Formula & Space group & Theory & Result \\
\hline
KLiPdCl$_{6}$ & P312 & PET-OMat-S (machine-learned potential) & unit cell volume (9 atoms) 250.4 Å³ \\
ScZr$_{3}$O & Pm$\bar{3}$m & DFT (PBEsol) & unit cell volume 90.78 Å³; number of formula units Z 1 \\
CoV$_{4}$Te$_{4}$ & I4/m & DFT (PBEsol) & unit cell volume (Z = 2) 340.9 Å³ \\
NaSrPd$_{4}$ & Cmmm & DFT (r2SCAN) & unit cell volume (Z = 2) 243.5 Å³; volume per atom 20.29 Å³ \\